AsV in P6₃/mmc by r2SCAN+rVV10 => cell volume per atom 16.2 Å3/atom
HfO₄Si in I4₁/amd, H-vacancy pair (Hᵢ–V_Hf) by HSE06 hybrid DFT (remark: the host may rearrange around v_Hf–H_i(+1)) => complex binding energy ((V_Hf–Hᵢ)[1+] from V_Hf[0] + Hᵢ[1+], positive means attraction) 1.86 eV
PdSnY in Pnma by r2SCAN meta-GGA => Y 4d electron count per atom (filled states) 2.0, occupied Y 4d band center relative to the Fermi level -2.28 eV, Pd 4d electron count per atom (filled states) 9.3, occupied Pd 4d band center relative to the Fermi level -3.34 eV, Sn 5s electron count per atom (filled states) 1.3, occupied Sn 5s band center relative to the Fermi level -7.82 eV
CGaHf₃ in Cmcm, interstitial Cl atom (Clᵢ) by r2SCAN meta-GGA => change in total cell magnetisation on addition of one chlorine atom 0.00 μ_B
Al₂GaP₂Sb in I4̄m2 by r2SCAN+SOC => CBM effective mass 0.35 mₑ
BaBi₂O₆ in P3̄1m by r2SCAN meta-GGA => formation energy from the elements -1.50 eV atom⁻¹
BN₁₋ₓAsₓ (x = 0.071) in P6₃/mmc, random-alloy phase by HSE06 hybrid DFT (remark: The cell didn't keep the structure that is given, since its atoms moved up to 2.0 Å from their sites and it was strained by 18%, so its values are those of a distorted form) => calculated band gap 4.09 eV
MgO₅SiTi in P1 by r2SCAN meta-GGA => energy above the ground-state hull 57 meV per atom, energy of cohesion 6.27 eV atom⁻¹, density 3.54 g cm⁻³